Calculated properties

Y5Si2Te2 (space group Cmce, orthorhombic) by DFT (r2SCAN) => spin-wave bandwidth 100 meV
CaYO(BO3) (space group Pnma) by DFT (r2SCAN) => square root of the per-axis mean-square displacement (MSD) of Ca at 0 K 0.047 Å, square root of the per-axis mean-square displacement (MSD) of Y at 0 K 0.035 Å, square root of the per-axis mean-square displacement (MSD) of B at 0 K 0.053 Å, square root of the per-axis mean-square displacement (MSD) of O at 0 K 0.057 Å
C24H32Lu2O22 (space group P-1) by r²SCAN+rVV10 shifted to the HSE06 gap => photon energy hν at the 1 per micron onset of direct absorption 4.23 eV, computed offset of the absorption onset above the band gap 0.06 eV, photon energy hν at the 10 per micron onset of direct absorption 4.51 eV, optical absorption coefficient for vertical transitions at a wavelength of 589 nm 0.00 per μm, ideal PCE at 0.5 μm absorber thickness (direct transitions only) 0.0 %
Fe2Li2Cl7 (space group C2/m, monoclinic) by hybrid DFT (HSE06) => computed electronic band gap 1.08 eV